## tetragonal Rb2YbCl4 in I4/mmm, No. 139
r2SCAN results
wavenumber of the lowest-lying optical phonon at the Brillouin zone centre (negative if imaginary): 21.80 1/cm

## trigonal SiS2 in P3221, No. 154, at 1.5 GPa
HSE06 results
wavenumber of the lowest-lying optical phonon at the Brillouin zone centre (negative if imaginary): 65.74 1/cm

## monoclinic Ga2InN2Sb in Cm, No. 8
PBEsol results
wavenumber of the lowest-lying optical phonon at the Brillouin zone centre (negative if imaginary): 68.63 1/cm

## tetragonal ScGaAl2N4 in P-42m, No. 111
PET-MAD-S 1.6+D3(BJ) (machine-learned potential) results
wavenumber of the lowest-lying optical phonon at the Brillouin zone centre (negative if imaginary): 219.3 1/cm
mean phonon thermal conductivity κ_ph at a temperature of 300 K: 84.11 W m⁻¹ K⁻¹
in-plane (⊥ c) lattice thermal conductivity at room temperature: 85.13 W m⁻¹ K⁻¹
lattice thermal conductivity κ_L along c at room temperature: 82.07 W m⁻¹ K⁻¹
isotropic average of the lattice thermal conductivity tensor at room temperature in the absence of isotopic disorder: 86.51 W m⁻¹ K⁻¹

## LuScTe2BrCl in Pmm2, +1.5% biaxial strain in the (001) plane
HSE06+D3 results
wavenumber of the lowest-lying optical phonon at the Brillouin zone centre (negative if imaginary): 49.33 1/cm

## rhombohedral In5N4P in R3m, No. 160, -1.5% uniaxial strain along [0001]
PET-OMat-S (machine-learned potential) results
wavenumber of the lowest-lying optical phonon at the Brillouin zone centre (negative if imaginary): 37.69 1/cm

## orthorhombic Y4Se3SCl4 in Fmm2, No. 42
r²SCAN+D3(BJ) results
wavenumber of the lowest-lying optical phonon at the Brillouin zone centre (negative if imaginary): 62.72 1/cm

## tetragonal MgAg2Cu in I4/mmm, No. 139, +1.2% biaxial strain in the (110) plane
PBEsol results
wavenumber of the lowest-lying optical phonon at the Brillouin zone centre (negative if imaginary): 89.47 1/cm

## TiNbIr6 in P4/mmm
PBEsol results
wavenumber of the lowest-lying optical phonon at the Brillouin zone centre (negative if imaginary): 112.5 1/cm
ab-plane electron-phonon resistivity at room temperature: 9.504 uOhm cm
e-ph resistivity at room temperature (I ∥ c): 10.62 uOhm cm
λ_e-ph: 0.273
mean free path l_e of conduction electrons at room temperature: 11.63 nm

## L12 TaRh3 in Pm-3m, -1.2% uniaxial strain along [110]
PBEsol results
wavenumber of the lowest-lying optical phonon at the Brillouin zone centre (negative if imaginary): 130.9 1/cm

## chalcopyrite MgGeP2, +0.8% uniaxial strain along [001]
PBEsol results
wavenumber of the lowest-lying optical phonon at the Brillouin zone centre (negative if imaginary): 99.01 1/cm
direction-averaged optical dielectric constant: 9.760
direction-averaged n(0): 3.124

## rhombohedral Na2RuCl6 in R-3, No. 148
rVV10 results
wavenumber of the lowest-lying optical phonon at the Brillouin zone centre (negative if imaginary): 45.55 1/cm

## 15R-SiC in R3m, +1.6% biaxial strain in the (11-20) plane
r2SCAN results
wavenumber of the lowest-lying optical phonon at the Brillouin zone centre (negative if imaginary): 168.3 1/cm

## tetragonal Ag2HgSbTe4 in I-42m, No. 121
r2SCAN results
wavenumber of the lowest-lying optical phonon at the Brillouin zone centre (negative if imaginary): 22.77 1/cm

## monoclinic Pd6Au5In in P2/m, No. 10
MACE-MPA-0 (machine-learned potential) results
wavenumber of the lowest-lying optical phonon at the Brillouin zone centre (negative if imaginary): 46.81 1/cm

## trigonal TlCdRhCl6 in P312, No. 149, +1% biaxial strain in the (10-10) plane
PET-OMAD-S (machine-learned potential) results
wavenumber of the lowest-lying optical phonon at the Brillouin zone centre (negative if imaginary): 24.20 1/cm

## monoclinic Cs2SrCd2S4 in C2/m, No. 12
SevenNet-l3i5 (machine-learned potential) results
wavenumber of the lowest-lying optical phonon at the Brillouin zone centre (negative if imaginary): 37.75 1/cm

## tetragonal PtCu3Al4 in P4/mmm, No. 123
HSE06 results
wavenumber of the lowest-lying optical phonon at the Brillouin zone centre (negative if imaginary): 72.85 1/cm

## Ag2BiSbSe4 in P2/m
r2SCAN results
wavenumber of the lowest-lying optical phonon at the Brillouin zone centre (negative if imaginary): 29.58 1/cm

## trigonal Ba3CaHf2O8 in P-3m1, No. 164
MACE-MPA-0 (machine-learned potential) results
wavenumber of the lowest-lying optical phonon at the Brillouin zone centre (negative if imaginary): -105.6 1/cm

## AgSbTe in C2/c
r2SCAN results
wavenumber of the lowest-lying optical phonon at the Brillouin zone centre (negative if imaginary): 32.69 1/cm
mean phonon thermal conductivity κ_ph at a temperature of 300 K: 1.195 W m⁻¹ K⁻¹
isotropic average of the lattice thermal conductivity tensor at room temperature in the absence of isotopic disorder: 1.199 W m⁻¹ K⁻¹

## tetragonal Cs2GeCl5Br in I4mm, No. 107, +0.8% uniaxial strain along [110]
HISS results
wavenumber of the lowest-lying optical phonon at the Brillouin zone centre (negative if imaginary): 41.54 1/cm

## rhombohedral AuInSe2 in R-3m, No. 166
PET-OMAD-S (machine-learned potential) results
wavenumber of the lowest-lying optical phonon at the Brillouin zone centre (negative if imaginary): 49.77 1/cm

## rhombohedral GeSbSe3 in R3m, No. 160
rVV10 results
wavenumber of the lowest-lying optical phonon at the Brillouin zone centre (negative if imaginary): 38.92 1/cm